First-principles data

* HfZrCuGe4 [Cmcm]: DFT-r2SCAN unscreened free-carrier plasma energy ħω_p 3.63 eV, lowest principal unscreened plasma frequency 2.25 eV, lowest-energy plasmon 17.95 eV, absorptance averaged over the solar spectrum in the opaque limit 42 %, visible light transmittance of a 10 nm film 19 %, spectral width of the hyperbolic regime 0.00 eV